| compound | symmetry | system | theory | result | measured |
|---|---|---|---|---|---|
| ZnSiP | C2/m | at 300 K | DFT (r2SCAN) | lattice thermal conductivity 14 W/(m K); isotopically pure lattice thermal conductivity 14 W/(m K); lattice thermal conductivity in 100 nm grains 9.3 W/(m K); lattice thermal diffusivity 7.4 mm²/s; isochoric heat capacity 1.87 MJ/(m³ K); heat capacity weighted anharmonic linewidth percent of frequency 1.2 | - |
| Cs$_{2}$ZrO$_{3}$ | Cmcm | at 300 K | DFT (r2SCAN) | lattice thermal conductivity (a) 0.76 W/(m K); lattice thermal conductivity (b) 0.99 W/(m K); lattice thermal conductivity (c) 3.3 W/(m K) | - |
| wurtzite ZnS | - | at 300 K | DFT (r2SCAN) | lattice thermal conductivity (a) 36 W/(m K); lattice thermal conductivity (b) 36 W/(m K); lattice thermal conductivity (c) 38 W/(m K) | ZnS (phase not stated): thermal conductivity = 0.27 W/(cm K) (300 K, pulse method); ZnS (wurtzite, P63mc): thermal conductivity = 27 W/(m K) (in the basal plane) |
| SrBe$_{2}$N$_{2}$ | I4/mcm | at 600 K | DFT (r2SCAN) | lattice thermal conductivity 8.2 W/(m K); isotopically pure lattice thermal conductivity 8.2 W/(m K); lattice thermal conductivity in 100 nm grains 7.1 W/(m K); lattice thermal diffusivity 2.7 mm²/s; isochoric heat capacity 3.00 MJ/(m³ K); heat capacity weighted anharmonic linewidth percent of frequency 2.8 | - |
| CsSn | P-43n | at 300 K | DFT (r2SCAN) | lattice thermal conductivity 0.25 W/(m K); isotopically pure lattice thermal conductivity 0.25 W/(m K); lattice thermal conductivity in 100 nm grains 0.22 W/(m K); lattice thermal diffusivity 0.30 mm²/s; isochoric heat capacity 0.83 MJ/(m³ K); heat capacity weighted anharmonic linewidth percent of frequency 5.2 | - |
| Sc$_{6}$SeO$_{12}$ | R-3 | at 600 K | DFT (r2SCAN) | lattice thermal conductivity (a) 3.4 W/(m K); lattice thermal conductivity (b) 3.4 W/(m K); lattice thermal conductivity (c) 4.0 W/(m K) | - |
| Li14P2O3N6 | P-3 | at 300 K | DFT (r2SCAN) | lattice thermal conductivity (a) 7.5 W/(m K); lattice thermal conductivity (b) 7.5 W/(m K); lattice thermal conductivity (c) 6.7 W/(m K) | - |
| K$_{5}$Pr$_{4}$Si$_{4}$O$_{16}$F | I-4 | at 600 K | DFT (r2SCAN) | lattice thermal conductivity (a) 1.2 W/(m K); lattice thermal conductivity (b) 1.2 W/(m K); lattice thermal conductivity (c) 1.5 W/(m K) | - |
| GaOCl | Pmmn | at 600 K | r²SCAN+rVV10 | lattice thermal conductivity 4.4 W/(m K); isotopically pure lattice thermal conductivity 4.4 W/(m K); lattice thermal conductivity in 100 nm grains 3.2 W/(m K); lattice thermal diffusivity 1.8 mm²/s; isochoric heat capacity 2.47 MJ/(m³ K); heat capacity weighted anharmonic linewidth percent of frequency 7.9 | - |
| Mn3TeO6 | R-3 | at 300 K | r²SCAN+U | lattice thermal conductivity (a) 3.8 W/(m K); lattice thermal conductivity (b) 3.8 W/(m K); lattice thermal conductivity (c) 3.6 W/(m K) | - |
| CuSc$_{5}$Te$_{8}$ | F-43m | at 300 K | r²SCAN+rVV10 | lattice thermal conductivity 2.6 W/(m K); isotopically pure lattice thermal conductivity 2.6 W/(m K); lattice thermal conductivity in 100 nm grains 1.5 W/(m K); lattice thermal diffusivity 2.0 mm²/s; isochoric heat capacity 1.31 MJ/(m³ K); heat capacity weighted anharmonic linewidth percent of frequency 2.3 | - |
| CuCrSnS$_{4}$ | Imma | at 600 K | DFT (r2SCAN) | lattice thermal conductivity (a) 4.2 W/(m K); lattice thermal conductivity (b) 3.9 W/(m K); lattice thermal conductivity (c) 3.8 W/(m K) | - |
| CaNiF$_{6}$ | R-3 | at 300 K | r²SCAN+U | lattice thermal conductivity 1.4 W/(m K); isotopically pure lattice thermal conductivity 1.4 W/(m K); lattice thermal conductivity in 100 nm grains 1.3 W/(m K); lattice thermal diffusivity 0.53 mm²/s; isochoric heat capacity 2.59 MJ/(m³ K); heat capacity weighted anharmonic linewidth percent of frequency 7.8 | - |
| BaEu2ZnO5 | Pnma | at 300 K | DFT (r2SCAN) | lattice thermal conductivity 2.4 W/(m K); isotopically pure lattice thermal conductivity 2.4 W/(m K); lattice thermal conductivity in 100 nm grains 1.9 W/(m K); lattice thermal diffusivity 0.98 mm²/s; isochoric heat capacity 2.48 MJ/(m³ K); heat capacity weighted anharmonic linewidth percent of frequency 3.8 | - |
| GdTa$_{3}$O$_{9}$ | C2/m | at 600 K | DFT (r2SCAN) | lattice thermal conductivity (a) 2.6 W/(m K); lattice thermal conductivity (b) 3.3 W/(m K); lattice thermal conductivity (c) 2.6 W/(m K) | - |
| Li2TeO3 | C2/c | at 600 K | r²SCAN+rVV10 | lattice thermal conductivity 2.9 W/(m K); isotopically pure lattice thermal conductivity 3.0 W/(m K); lattice thermal conductivity in 100 nm grains 2.5 W/(m K); lattice thermal diffusivity 1.0 mm²/s; isochoric heat capacity 2.89 MJ/(m³ K); heat capacity weighted anharmonic linewidth percent of frequency 4.9 | - |
| Cu$_{2}$GeSe$_{3}$ | Cc | at 300 K | DFT (r2SCAN) | lattice thermal conductivity (a) 4.7 W/(m K); lattice thermal conductivity (b) 4.4 W/(m K); lattice thermal conductivity (c) 4.5 W/(m K) | Cu2GeSe3 (low-temperature modification): thermal conductivity = 2.4 W/(m K) (sample with excess Se); Cu2GeSe3 (tetragonal): thermal conductivity = 2.4 W/(m K) (300 K, with excess Ge) |
| Sr$_{6}$CuRu$_{2}$O$_{12}$ | C2/m | at 300 K | DFT (r2SCAN) | lattice thermal conductivity 2.4 W/(m K); isotopically pure lattice thermal conductivity 2.4 W/(m K); lattice thermal conductivity in 100 nm grains 2.0 W/(m K); lattice thermal diffusivity 0.98 mm²/s; isochoric heat capacity 2.50 MJ/(m³ K); heat capacity weighted anharmonic linewidth percent of frequency 3.9 | - |
| MgFe2PdO6 | R3 | at 300 K | r²SCAN+U | lattice thermal conductivity 14 W/(m K); isotopically pure lattice thermal conductivity 14 W/(m K); lattice thermal conductivity in 100 nm grains 7.5 W/(m K); lattice thermal diffusivity 4.6 mm²/s; isochoric heat capacity 3.02 MJ/(m³ K); heat capacity weighted anharmonic linewidth percent of frequency 1.3 | - |
| SnP$_{2}$O$_{7}$ | P-1 | at 600 K | DFT (r2SCAN) | lattice thermal conductivity 1.9 W/(m K); isotopically pure lattice thermal conductivity 1.9 W/(m K); lattice thermal conductivity in 100 nm grains 1.8 W/(m K); lattice thermal diffusivity 0.75 mm²/s; isochoric heat capacity 2.59 MJ/(m³ K); heat capacity weighted anharmonic linewidth percent of frequency 5.6 | - |
| VSiO(PO$_{4}$)$_{2}$ | P4/ncc | at 600 K | r²SCAN+U | lattice thermal conductivity (a) 2.5 W/(m K); lattice thermal conductivity (b) 2.5 W/(m K); lattice thermal conductivity (c) 2.1 W/(m K) | - |
| GeSiO$_{4}$ | I-4 | at 600 K | DFT (r2SCAN) | lattice thermal conductivity 4.2 W/(m K); isotopically pure lattice thermal conductivity 4.2 W/(m K); lattice thermal conductivity in 100 nm grains 3.9 W/(m K); lattice thermal diffusivity 1.8 mm²/s; isochoric heat capacity 2.33 MJ/(m³ K); heat capacity weighted anharmonic linewidth percent of frequency 4.5 | - |
| scheelite-type GdVO$_{4}$ | - | at 300 K | DFT (r2SCAN) | lattice thermal conductivity 6.3 W/(m K); isotopically pure lattice thermal conductivity 6.3 W/(m K); lattice thermal conductivity in 100 nm grains 4.3 W/(m K); lattice thermal diffusivity 2.5 mm²/s; isochoric heat capacity 2.54 MJ/(m³ K); heat capacity weighted anharmonic linewidth percent of frequency 1.7 | GdVO4 (zircon, I41/amd): thermal conductivity = 12.3 W/(m K) (single crystal, along c, 300 K, undoped) |
| Eu$_{2}$MgSi$_{2}$O$_{7}$ | P-42$_{1}$m | at 300 K | DFT (r2SCAN) | lattice thermal conductivity 2.1 W/(m K); isotopically pure lattice thermal conductivity 2.1 W/(m K); lattice thermal conductivity in 100 nm grains 1.6 W/(m K); lattice thermal diffusivity 0.97 mm²/s; isochoric heat capacity 2.13 MJ/(m³ K); heat capacity weighted anharmonic linewidth percent of frequency 3.6 | - |
| Al$_{3}$Te$_{3}$I | Pnma | at 600 K | r²SCAN+rVV10 | lattice thermal conductivity (b) 2.7 W/(m K) | - |
| defect chalcopyrite ZnGa$_{2}$Se$_{4}$ | - | at 300 K | DFT (r2SCAN) | lattice thermal conductivity (a) 7.8 W/(m K); lattice thermal conductivity (b) 7.8 W/(m K); lattice thermal conductivity (c) 11 W/(m K) | - |
| BaSrF$_{4}$ | I4$_{1}$/amd | at 300 K | DFT (r2SCAN) | lattice thermal conductivity 4.7 W/(m K); isotopically pure lattice thermal conductivity 4.7 W/(m K); lattice thermal conductivity in 100 nm grains 3.2 W/(m K); lattice thermal diffusivity 2.2 mm²/s; isochoric heat capacity 2.12 MJ/(m³ K); heat capacity weighted anharmonic linewidth percent of frequency 2.9 | - |
| Rb2S | Pnma | at 300 K | r²SCAN+rVV10 | lattice thermal conductivity (a) 0.61 W/(m K); lattice thermal conductivity (b) 0.70 W/(m K); lattice thermal conductivity (c) 0.76 W/(m K) | - |
| Sc2AlMoO6 | R3 | at 600 K | r²SCAN+U | lattice thermal conductivity 5.9 W/(m K); isotopically pure lattice thermal conductivity 5.9 W/(m K); lattice thermal conductivity in 100 nm grains 4.4 W/(m K); lattice thermal diffusivity 1.7 mm²/s; isochoric heat capacity 3.51 MJ/(m³ K); heat capacity weighted anharmonic linewidth percent of frequency 2.9 | - |
| CoCrWO$_{6}$ | P4$_{2}$nm | at 300 K | r²SCAN+U | lattice thermal conductivity (a) 24 W/(m K); lattice thermal conductivity (b) 24 W/(m K); lattice thermal conductivity (c) 25 W/(m K) | - |
| SrCa4P8 | C2/m | at 600 K | DFT (r2SCAN) | lattice thermal conductivity 2.1 W/(m K); isotopically pure lattice thermal conductivity 2.2 W/(m K); lattice thermal conductivity in 100 nm grains 1.7 W/(m K); lattice thermal diffusivity 1.2 mm²/s; isochoric heat capacity 1.74 MJ/(m³ K); heat capacity weighted anharmonic linewidth percent of frequency 2.3 | - |
| CaSc$_{2}$Se$_{4}$ | P2/m | at 600 K | r²SCAN+rVV10 | lattice thermal conductivity (a) 3.2 W/(m K); lattice thermal conductivity (b) 3.8 W/(m K); lattice thermal conductivity (c) 2.1 W/(m K) | - |